DFT-r2SCAN run on Gd2Co2Hg [Cmmm] finished: Im ε_inter at ħω = 0.5 eV = 55, Im ε_inter at ħω = 0.75 eV = 42, Im ε_inter at ħω = 1 eV = 30, Im ε_inter at ħω = 1.25 eV = 22, Im ε_inter at ħω = 1.5 eV = 19, Im ε_inter at ħω = 2 eV = 18